Compound, Symmetry, Functional, Remark, Result
YRhH6, R-3m, DFT (PBEsol), -, "volume of the unit cell (hexagonal axes, Z = 3) 188.8 Å³"
Hg₃SbI₃, Pm, PET-OMAD-S (machine-learned potential), -, cell volume V 278.2 Å³; number of formula units Z 1
V₄TiSi₃, I4/mcm, SevenNet-0 (machine-learned potential), -, conventional cell volume 429.6 Å³; number of atoms in the cell 32; volume per atom 13.43 Å³
InSb2Se4Br, C2/m, MS2, -, volume of the conventional unit cell 895.0 Å³; number of atoms in the cell 32
Fe₄LuGd, R3̄m, r2SCAN meta-GGA, -, cell volume (hexagonal axes) 581.8 Å³; number of atoms in the cell 36
Al₂Ni₂CoTi, P3m1, EAM (force field), -, cell volume V (6 atoms) 82.20 Å³; volume per atom 13.70 Å³
Ca3Al4Ga2, P-62m, DFT (PBEsol), -, volume of the unit cell 190.9 Å³; number of formula units Z 1; volume per atom 21.21 Å³
beta-Si3N4, P63/m, PBEsol+D3(BJ), -, cell volume V (14 atoms) 145.8 Å³; volume per atom 10.42 Å³
Cd4ZnSe5, I-4, r2SCAN meta-GGA, -, cell volume (20 atoms) 550.7 Å³; volume per atom 27.53 Å³
NaKRbP, P6₃mc, HSE06 hybrid DFT, -, cell volume (8 atoms) 259.6 Å³
FeMg₂BiO₆, R3, r²SCAN+U, -, unit cell volume (hexagonal axes) 336.6 Å³; number of formula units Z 3; volume per atom 11.22 Å³
CsCl-type InPd, -, r2SCAN meta-GGA, -, cell volume (2 atoms) 34.88 Å³
Ti₃TaSe₈, P3̄m1, PBE+D3(BJ), -, volume of the unit cell (12 atoms) 247.0 Å³
MnRh2Pb4, P4/mmm, HSE06 hybrid DFT, not the ground state, volume of the conventional unit cell 152.6 Å³; number of formula units Z 1; volume per atom 21.80 Å³
AgKAsCl₆, C2, r²SCAN+SOC, -, unit cell volume 526.9 Å³; number of atoms in the cell 18; volume per atom 29.27 Å³
ZrIr2In, I4/mmm, DFT (PBEsol), -, unit cell volume (Z = 2) 134.2 Å³; volume per atom 16.78 Å³
Mn8FeNi9Al18, C2/m, r2SCAN meta-GGA, -, unit cell volume 912.2 Å³; number of atoms in the cell 72
TlCrSn2Cl8, P-1, r²SCAN+U+rVV10, -, cell volume V (Z = 1) 317.4 Å³; volume per atom 26.45 Å³
HgSbAsO6, P312, DFT (PBE), -, unit cell volume 117.0 Å³; number of atoms in the cell 9
TaS2, P63mc, optB86b-vdW, -, unit cell volume (12 atoms) 233.6 Å³; volume per atom 19.47 Å³
Ga₂CuPdCa, I4̄m2, DFT (PBEsol), -, volume of the unit cell 180.6 Å³; number of atoms in the cell 10
Si₃Ge₅, Pmm2, PET-OMat-S (machine-learned potential), -, cell volume 179.1 Å³; number of formula units Z 1
BaSrAuBi, F-43m, TM, -, cell volume V 526.5 Å³; number of formula units Z 4; volume per atom 32.90 Å³
PtCa₄, Pm3̄m, MACE-MPA-0 (machine-learned potential), -, unit cell volume (Z = 1) 184.7 Å³